1. BaLa2Ga2As4 (space group P2_1/c): DFT-r2SCAN computed band gap 0.6 eV
2. Li2HgSiSe4 (space group C2): HISS computed band gap 3.3 eV
3. Li2AgIrF8 (space group Cmmm): DFT-HSE06 computed band gap 1.7 eV
4. Ca8Rh3Pd2 (space group Cmmm): DFT-r2SCAN computed band gap 0.0 eV
5. BaPbI (space group R-3m): HSE06+D3(BJ) computed band gap 0.0 eV
6. RbCu2TcBr8 (space group C2/m): DFT-HSE06 computed band gap 0.0 eV
7. BaZrTi2O7 (space group C2): DFT-HSE06 computed band gap 5.5 eV
8. Cs2PaAt6 (space group Fm-3m): DFT-HSE06 computed band gap 3.1 eV
9. orthorhombic SiS2 (space group Ibam), -3% uniaxial strain along [100]: DD-RSH-CAM computed band gap 5.1 eV
10. LaSiTe3 (space group P-31m): HSE06+D3 computed band gap 1.6 eV
11. Ga14TcSiN16 (space group Cm): DFT-r2SCAN computed band gap 0.4 eV
12. RbAs3O8 (space group C2/c): DFT-HSE06 computed band gap 4.7 eV
13. Cd3HgTe4 (space group P3m1), (11-20) surface, 11.5 Å film: DFT (LDA) computed band gap 1.0 eV; vs measured: Cd0.75Hg0.25Te (alloy, F-43m): optical gap = 1.03 eV (film, electrodeposited, annealed at 300 C, optical absorption)
14. In3GeO6 (space group R-3): DFT-r2SCAN computed band gap 0.0 eV
15. In2B2As3Sb (space group Cm): SCAN computed band gap 0.0 eV
16. CsCuBrF2 (space group Cmcm): r2SCAN+U computed band gap 1.5 eV
17. Ba2FePtO6 (space group Fm-3m), +1.6% biaxial strain in the (110) plane: MS2 computed band gap 0.0 eV
18. CaTa2O6 (space group C2/m): evGW0@r2SCAN computed band gap 6.7 eV; vs measured: CaTa2O6 (phase not stated): band gap = 4.0 eV
19. KAgFe2Br8 (space group P-3): DFT-HSE06 computed band gap 2.4 eV
20. BaCuSe2 (space group P4/nmm): DFT-HSE06 computed band gap 0.0 eV
21. Cd6Be2Se5Te3 (space group P3m1): DFT-HSE06 computed band gap 0.9 eV
22. Sc5Ni4Zn (space group P4/mmm), (1 0 1)-oriented surface, 12.4 Å film: DFT-HSE06 computed band gap 0.0 eV
23. Fe3Ir (space group P4/mmm): DFT-r2SCAN computed band gap 0.0 eV
24. Be4Zn2Se5Te (space group P3m1), +1% biaxial strain in the (0001) plane, other dimensions held: evGW0@r2SCAN computed band gap 3.4 eV
25. Sr2PdH4 (space group I4/mmm): LAK computed band gap 1.1 eV
26. EuCd (space group Pnma): HSE12s (remark: doubtful: it relaxed to a cell whose proportions differ from the given one's by over 8%) computed band gap 0.0 eV
27. C (space group Fd-3m), +2.4% uniaxial strain along [111]: HSE12s computed band gap 5.3 eV; vs measured: unstrained C (diamond, Fd-3m): band gap = 5.5 eV (298 K)
28. HfSn3S4Se2Te2 (space group Cm), -2.4% biaxial strain in the (001) plane: HSE06+D3(BJ) computed band gap 0.0 eV
29. K2VMnF6 (space group Fm-3m): DFT-HSE06 computed band gap 3.2 eV
30. PH2F3 (space group Cmcm), at 1 GPa: r2SCAN+D3(BJ) (remark: doubtful: it relaxed to a cell whose proportions differ from the given one's by over 8%) computed band gap 7.3 eV
31. Bi2MnSbO8 (space group Cmmm): DFT-HSE06 computed band gap 0.0 eV
32. Cu2CdSnS2Te2 (space group C2): DFT-r2SCAN computed band gap 0.2 eV